Calculated properties

## BaIr4Sb12 in Im-3
DFT (r2SCAN) results
unit cell volume (Z = 2): 840.8 Å³

## B2 PdCu
vdW-DF3-opt2 results
volume of the unit cell: 26.55 Å³
number of formula units Z: 1
volume per atom: 13.27 Å³

## Ba3SrMg2Si4O14 in Cm
DFT (r2SCAN) results
unit cell volume: 713.8 Å³
number of atoms in the cell: 48

## AgScS2 in R-3m
MACE-MPA-0 (machine-learned potential) results
unit cell volume (hexagonal axes, 12 atoms): 236.4 Å³
volume per atom: 19.70 Å³

## Sn2GeSeTe2 in P-3m1
DFT (PBE) results
unit cell volume: 175.3 Å³
number of atoms in the cell: 6
volume per atom: 29.22 Å³

## Sr4Ru2CoNiSi4 in C2
MACE-MPA-0 (machine-learned potential) results
volume of the unit cell: 572.4 Å³
number of atoms in the cell: 24

## Hf3SnN in Cmcm
DFT (r2SCAN) results
cell volume V: 351.6 Å³
number of atoms in the cell: 20

## TiVN in P4/nmm
SevenNet-l3i5 (machine-learned potential) results
conventional cell volume: 66.45 Å³
number of formula units Z: 2
volume per atom: 11.07 Å³

## PoSe2 in C2/m
HSE06+D3(BJ) results
unit cell volume (Z = 2): 162.2 Å³
volume per atom: 27.04 Å³

## Pd4Zn3Al in I4/mmm
r2SCAN+SOC results
volume of the unit cell: 223.6 Å³
number of atoms in the cell: 16

## W2SiGe in Pmmm
DFT (PBE) results
unit cell volume: 61.10 Å³
number of formula units Z: 1

## NaMn3O6 in Cmcm
r2SCAN+U+rVV10 results
volume of the conventional unit cell: 487.6 Å³
number of formula units Z: 4